First-principles data

When tetragonal CuIn2PSe2 (#119) is calculated with PBEsol, the lowest zone-centre optic mode frequency (negative when imaginary) is 48.88 1/cm, the average lattice thermal conductivity at 300 K is 11.18 W m⁻¹ K⁻¹, the lattice thermal conductivity perpendicular to the c axis at 300 K is 11.91 W m⁻¹ K⁻¹ and the directionally averaged lattice thermal conductivity at 300 K without isotope scattering is 11.27 W m⁻¹ K⁻¹.
When a 2D slab of ordered HfS0.5Se1.5 is calculated with r²SCAN, the conduction band minimum below the vacuum level is 5.0 eV.
We ran HISS on cubic Ca6HfO8 (#225) and found that its lowest zone-centre optic mode frequency (negative when imaginary) is 125.2 1/cm.
When rhombohedral SrPb2Sb2 (#166) is calculated with r²SCAN+rVV10, the occupied Sb 5p band center relative to the Fermi level is -2.47 eV.
Experiment gives RbLuO2 (R-3m) a density of 7.6 g/cm³. We ran r²SCAN+rVV10 on hexagonal RbLuO2 (#194) and found that its mass density is 7.54 g/cm^3, its E_hull (compound itself excluded from the hull) is -130 meV per atom and its E_coh is 5.76 eV per atom.
When Ta2Cr3Ge (P63/mmc) is calculated with r²SCAN, the magnetization M is 0.0 μB/atom.
We ran r²SCAN+rVV10 on monoclinic C15H15FN2OS (#9) and found that its mean C Bader volume is 9.3 Å3, its mean H Bader volume is 5.9 Å3, its mean O Bader volume is 15.6 Å3, its mean N Bader volume is 15.0 Å3, its mean S Bader volume is 26.0 Å3 and its mean F Bader volume is 15.2 Å3.
We ran r²SCAN+rVV10 on Pm-3m KMgF3(110) on P-3m1 BaMg2P2(0001) and found that its W_sep is 0.688 J m-2, its minimum interfacial distance is 1.95 Å and its interface dipole Δ is -0.263 eV.
When rhombohedral Ti2BO (#166) is calculated with r²SCAN, the bulk modulus B0 is 222 GPa.
When tetragonal YbHCl (#129) is calculated with r²SCAN shifted to the HSE06 gap, the theoretical optical absorption onset relative to Eg is 0.06 eV, the direct absorption edge (α = 10 μm⁻¹) is 3.45 eV, the linear absorption coefficient (direct transitions, 589 nm) is 0.00 per μm and the η_max of an ideal 0.5 μm thick solar cell (direct transitions only) is 9.7 %.
We ran r²SCAN on non-crystalline Zr66.7Fe33.3 (remark: a learned potential made the glass) and found that its ρ is 6.86 g/cm^3.
When a Sr–Y defect pair (SrHf–YHf) in ordered Hf0.5Zr0.5O2 (#7) (an ordered alloy) is calculated with r²SCAN, the metastable (−/2−) double acceptor level above the valence band is 0.66 eV and the metastable (2−/3−) triple acceptor level above the valence band is 0.61 eV.